DFT results

r²SCAN+rVV10 predicts that monoclinic Rb2Ge2S5 (#15) has a shear modulus of 7.8 GPa, a Young's modulus of 20.2 GPa, a Poisson ratio of 0.30, a density of 3.09 g/cm³, a hydrostatic bulk modulus of 16.3 GPa and a universal anisotropy index of 0.58. Experiment gives Rb2Ge2S5 (monoclinic) a density of 3.11 g/cm³ (calculated from lattice parameters, X-ray).
r2SCAN meta-GGA gives orthorhombic SnZn5Ba2 (#63) a net magnetic moment of 0.05 μB/atom.
SevenNet-0 (machine-learned potential) predicts that cubic Cu5Sc (#216) has a longitudinal speed of sound in a polycrystal of 4.574 km/s, a transverse speed of sound in a polycrystal of 2.071 km/s and an elastic Debye temperature of 291.6 K.
r2SCAN meta-GGA gives ZrAuSn2 (P4/nmm) a bulk modulus of 103 GPa.
r²SCAN+rVV10 gives MgAg(110) with a V2AlC(10-10) overlayer a work of separation of 1.70 J/m², a shortest distance across of 2.31 Å and a contact potential of 0.21 eV.
r²SCAN+rVV10 predicts that triclinic C12H9NO4S2 (#2) has a formation energy of -0.20 eV/atom.
r2SCAN meta-GGA predicts that tetragonal SnNi4Sr2As3 (#115) has a nearest neighbours (Ni–As) of 2.42 Å, a nearest neighbours (Ni–Sn) of 2.52 Å and a nearest neighbours (Sr–Ni) of 3.18 Å.
r²SCAN+rVV10 gives monoclinic ScY2Tl3Te6 (#12) an electron density of states mass of 3.7 m_e, an effective density of conduction states at 300 K of 1.8e+20 per cm³, a distance to the next conduction band of 0.09 eV, a hole mass of 0.21 m_e, a hole density of states mass of 0.21 m_e and an effective density of valence states at 300 K of 2.5e+18 per cm³.
r2SCAN meta-GGA gives monoclinic Ga3InPt (#11) an interband ε2 (0.5 eV) of 78, an interband ε2 (0.75 eV) of 57, an interband ε2 (1 eV) of 57, an interband ε2 (1.25 eV) of 58, an interband ε2 (1.5 eV) of 47 and an interband ε2 (2 eV) of 30.
r²SCAN+rVV10 gives monoclinic NpU2Tl3Se6 (#12) a calculated band gap of 0.36 eV.
r2SCAN meta-GGA gives orthorhombic GaYSr2S5 (#36) (at 300 kelvin) a frequency below which heat is carried in 100 nm grains (50%) of 62 cm-1 and a frequency below which heat is carried in 100 nm grains (90%) of 141 cm-1.
r2SCAN meta-GGA gives Sc4Au3Ge (R-3m) a shear modulus of 25.3 GPa, a Young's modulus of 70.2 GPa, a Poisson ratio of 0.39, a density of 9.05 g/cm³ and a hydrostatic bulk modulus of 103 GPa.
PET-OMat-S (machine-learned potential) predicts that rhombohedral Sn4PbSe5 (#166) has a volume of 28.2 Å³/atom.
r²SCAN+U predicts that orthorhombic MnSr2O3 (#62) has a shear modulus of 45 GPa and a Young's modulus of 114 GPa.
r2SCAN meta-GGA predicts that monoclinic BiZnAu2 (#11) has an absorption of a small sphere in water (400 to 700 nm) of 13 μm²/μm³ and an absorption of a small sphere in water (700 to 1350 nm) of 3.3 μm²/μm³.
r2SCAN meta-GGA predicts that tetragonal Pt4Sr2As3 (#119) has a resistivity times mean free path along worst axis of 68.8 ×10⁻¹⁶ Ω m².